[r2SCAN meta-GGA] Cs₂ZrTeI₄ [P4mm]: magnetic moment = 0.00 μB per atom
[r²SCANh] Magnéli phase V₆O₁₁: magnetic moment = 0.47 μB per atom